Computed values

ScNiRh2 in P4/mmm; r²SCAN; scandium 3d density of states at the Fermi energy per eV per scandium atom: 0.43; nickel 3d density of states at the Fermi energy per eV per nickel atom: 0.94; rhodium 4d density of states at the Fermi energy per eV per rhodium atom: 0.96
Cl3Cs2ISn in I4mm, No. 107; r2SCAN+rVV10; E_above_hull: 22 meV/atom; atomization energy per atom: 3.21 eV/atom; calculated density: 3.69 g/cm³; formation energy with SOC: -1.719 eV/atom
amorphous aluminum magnesium silicon oxide (Al0.68Mg0.23Si0.09O1.43); r2SCAN+rVV10 (remark: a learned potential made the glass); glass-limit thermal conductivity at 300 K from Cahill's formula: 1.4 W/(m·K); Cahill-Pohl lower limit to the thermal conductivity at high T: 1.8 W/(m·K); longitudinal sound velocity vl: 7.52 km s⁻¹; transverse speed of sound: 4.18 km s⁻¹
K3O8V3 in P-3m1, No. 164; HSE06; magnitude of the largest V magnetic moment within atomic spheres: 1.51 μ_B